According to HSE12s, FeIr₂ (C2/m) (remark: not the ground state) has a N(E) within ~0.2 eV of EF of 0.436 states/eV per atom, a spin polarisation near the Fermi level of -13.08 % and a largest on-site spin moment of 3.773 μ_B.

At the r²SCAN level, barium bismuth tantalate (BaBi₂Ta₂O₉) (Cmc2₁) shows a Ta 5d electron count per atom (filled states) of 2.4, an occupied Ta 5d band centre relative to the VBM of -3.59 eV, an O 2p electron count per atom (filled states) of 5.0 and an occupied O 2p band centre relative to the VBM of -2.20 eV.

According to r²SCAN+rVV10, Si₂₁B₅₃N₂₆ glass (2.115 g/cm3) (remark: a learned potential made the glass; this method failed its lab check; its conductivities tend to be low) has an AF thermal conductivity at room temperature of 0.958 W/m-K and a thermal diffusivity D at room temperature of 0.507 mm²/s.

According to r²SCAN, RuAl₄ (Cm) (remark: metallic, and in good metals electrons carry most of the heat) has a ratio of bulk to shear moduli (K/G) of 1.99, a longitudinal sound velocity of 6.96 km/s, a transverse speed of sound of 3.82 km/s, an average sound speed v_avg of 4.26 km/s, a Debye temperature of 516 K and a theoretical minimum κL of 1.3 W/m-K.

According to r²SCAN, ReNi7 (Fm-3m) (remark: doubtful) has an E_f of 0.10 eV atom⁻¹.

According to r²SCAN, MnRh₂WO₈ (Cmmm) has a maximum distance from W to its first-shell neighbors of 1.934 Å.

According to r²SCAN, IrZn₆ (Fm-3m) has a plasma frequency of 4.41 eV, an RMS Fermi velocity of 6.17 ×10⁵ m/s and an electrical resistivity times electron MFP of 16.6 ×10⁻¹⁶ Ω m².

According to r²SCAN+U, Fe₂ScF₉ (P-3m1) has an average volume per atom of 15.0 A^3/atom.